{"formula": "Ni7Pt3", "sg": "C2/m, No. 12", "xc": "r2SCAN", "electrons per atom (filled shells, Ni 3d)": 8.7, "band centre from the Fermi level (filled shells, Ni 3d) [eV]": -2.20, "electrons per atom (filled shells, Pt 5d)": 9.0, "band centre from the Fermi level (filled shells, Pt 5d) [eV]": -3.92}
{"formula": "MgO25Ti14", "sg": "C2/c, No. 15", "xc": "r²SCAN+U", "electrons per atom (filled shells, Ti 3d)": 2.0, "band centre from the valence band top (filled shells, Ti 3d) [eV]": -4.71, "electrons per atom (filled shells, O 2p)": 5.0, "band centre from the valence band top (filled shells, O 2p) [eV]": -5.33}